Within AM05, magnesium rhodium palladium boride (MgRh$_{2}$PdB) [P4/mmm, no. 123] is found to have a cell volume (5 atoms) of 67.67 Å³ and a volume per atom of 13.53 Å³. nickel copper sulfide (Ni$_{2}$CuS$_{6}$) [C2/m, no. 12] was studied in rVV10, where its cell volume (18 atoms) equals 306.2 Å³.